- Hf2CCd (R3m): DFT-LDA unit-cell volume (hexagonal axes, 12 atoms) 200.2 Å³